Calculated properties

According to r2SCAN+D4, Al2Si2O5(OH)4 in Cc has a cell volume of 648.0 Å³ and a number of formula units Z of 4.
At the rVV10 level, Sb2S3 in R-3m shows a cell volume (hexagonal axes, 15 atoms) of 377.1 Å³ and a volume per atom of 25.14 Å³.